Calculated properties

According to PBEsol, Sn₄CuTi (No. 124) has a density of states within about 0.4 eV of the Fermi level of 0.625 states/eV per atom, a shear modulus (Hill average) of 31.07 GPa, a Young's modulus (Hill average) of 83.01 GPa, an elastic constant C11 of 137.9 GPa, an elastic constant C12 of 60.30 GPa and an elastic constant C13 of 55.77 GPa.

At the HSE06 level, Sn₂Al₂Se₃S (No. 42) shows a density of states within about 0.4 eV of the Fermi level of 0.240 states/eV per atom, a highest zone-centre vibration of the computed cell of 449.7 cm⁻¹ and an energy of mixing from AlSnS2 and AlSnSe2 in the I4/mcm structure of -0.713 meV/atom.

At the r2SCAN+D3(BJ) level, As_Te (site 2 of 4) in ZrHf₃Se₄Te₄ (No. 156) (1/12 substitution) shows a density of states within about 0.4 eV of the Fermi level of 0.173 states/eV per atom.

At the PBEsol level, Ge_As in Sr₅As₃ (No. 193) (1/12 substitution) shows a density of states within about 0.4 eV of the Fermi level of 0.270 states/eV per atom.

At the LDA level, Pt₂FeW (No. 123) shows a density of states within about 0.4 eV of the Fermi level of 0.722 states/eV per atom, a spin polarisation near the Fermi level of -28.97 %, a shear modulus (Hill average) of 149.4 GPa, a Young's modulus (Hill average) of 381.8 GPa, an elastic constant C11 of 571.4 GPa and an elastic constant C12 of 94.82 GPa.

At the r2SCAN+rVV10 level, Ni₉MoAs₂ (No. 123) shows a density of states within about 0.4 eV of the Fermi level of 0.995 states/eV per atom.

At the LDA level, D022 tantalum trialuminide shows a density of states within about 0.4 eV of the Fermi level of 0.183 states/eV per atom.

According to PBEsol, Pd substituting for Ni in Ti2NiB2 (P4/mbm) (1 in 8) has a density of states within about 0.4 eV of the Fermi level of 0.616 states/eV per atom.

At the r2SCAN level, AgPt₂Y₅ (No. 69) shows a density of states within about 0.4 eV of the Fermi level of 0.963 states/eV per atom.

At the HSE06 level, NbMo2AlC2 (P63/mmc) shows a density of states within about 0.4 eV of the Fermi level of 0.406 states/eV per atom.

According to HSE06, NiTa₅ (No. 10) has a density of states within about 0.4 eV of the Fermi level of 0.769 states/eV per atom.

According to r2SCAN, V₂KBr₃Cl₃ (No. 8) has a density of states within about 0.4 eV of the Fermi level of 0.430 states/eV per atom, a spin polarisation near the Fermi level of 100 %, a largest spin moment on one atom of 2.316 μB and an energy of mixing from KV2Cl6 and KV2Br6 in the P-31m structure of -6.345 meV/atom.